Simulation summary

* CaCu₄Ge₂ [R3̄m]: DFT-r2SCAN field gradient Vzz (Ca) -0.61 ×10²¹ V/m², field gradient's asymmetry (Ca) 0.00, quadrupole coupling size (Ca) 0.603 MHz, highest NQR line (Ca) 0.129 MHz, field gradient Vzz (Ge) -5.22 ×10²¹ V/m², field gradient's asymmetry (Ge) 0.00
* Ni₁₄IrZn [Amm2]: DFT-r2SCAN field gradient Vzz (Zn) -3.81 ×10²¹ V/m², field gradient's asymmetry (Zn) 0.07, quadrupole coupling size (Zn) 11.2 MHz, highest NQR line (Zn) 3.37 MHz
* MgAg14Sb [Amm2]: DFT-r2SCAN field gradient Vzz (Mg) -0.49 ×10²¹ V/m², field gradient's asymmetry (Mg) 0.33, quadrupole coupling size (Mg) 2.34 MHz, highest NQR line (Mg) 0.687 MHz, field gradient Vzz (Sb) -10.5 ×10²¹ V/m², field gradient's asymmetry (Sb) 0.32
* Zr₆PdAl [I4/mmm]: DFT-r2SCAN field gradient Vzz (Pd) -0.03 ×10²¹ V/m², field gradient Vzz (Al) -2.06 ×10²¹ V/m², field gradient's asymmetry (Al) 0.00, quadrupole coupling size (Al) 7.32 MHz, highest NQR line (Al) 2.20 MHz
* Hf₃Ni₂Ge₃ [Cmcm]: DFT-r2SCAN field gradient Vzz (Ni) 1.38 ×10²¹ V/m², field gradient's asymmetry (Ni) 0.35, quadrupole coupling size (Ni) 5.42 MHz, highest NQR line (Ni) 2.77 MHz
* ScCoIr₂B₂ [Cmmm]: DFT-r2SCAN field gradient Vzz (Sc) -1.74 ×10²¹ V/m², field gradient's asymmetry (Sc) 0.28, quadrupole coupling size (Sc) 9.24 MHz, highest NQR line (Sc) 1.96 MHz, field gradient Vzz (Co) -0.47 ×10²¹ V/m²
* HfPdAu₂ [Pmmn]: DFT-r2SCAN field gradient Vzz (Hf) 5.90 ×10²¹ V/m², quadrupole coupling size (Hf) 480 MHz, highest NQR line (Hf) 93.1 MHz, field gradient's asymmetry (Pd) 0.99
* Ag₂ZnGaS₄ [I4̄]: DFT-r2SCAN field gradient Vzz (Zn) -0.31 ×10²¹ V/m², field gradient's asymmetry (Zn) 0.00, quadrupole coupling size (Zn) 0.910 MHz, highest NQR line (Zn) 0.273 MHz, field gradient Vzz (Ga) 0.17 ×10²¹ V/m², field gradient's asymmetry (Ga) 0.00
* Mo₂NiPt₈ [C2/m]: DFT-r2SCAN field gradient Vzz (Ni) 5.29 ×10²¹ V/m², field gradient's asymmetry (Ni) 0.71
* Ag₃CoCl₂F₆ [P1̄]: r²SCAN+U field gradient Vzz (Co) 12.1 ×10²¹ V/m², field gradient's asymmetry (Co) 0.04, quadrupole coupling size (Co) 123 MHz, highest NQR line (Co) 26.4 MHz, field gradient Vzz (Cl) 17.0 ×10²¹ V/m², field gradient's asymmetry (Cl) 0.34
* BaAl2GeS6 [P1]: DFT-r2SCAN field gradient Vzz (Ba) 1.17 ×10²¹ V/m², field gradient's asymmetry (Ba) 0.64, quadrupole coupling size (Ba) 6.69 MHz, highest NQR line (Ba) 3.57 MHz, field gradient Vzz (Ge) 1.61 ×10²¹ V/m², field gradient's asymmetry (Ge) 0.42
* RbTeSe [C2]: r²SCAN+rVV10 field gradient Vzz (Te) -81.4 ×10²¹ V/m², field gradient's asymmetry (Te) 0.27, field gradient Vzz (Se) 51.2 ×10²¹ V/m², field gradient's asymmetry (Se) 0.27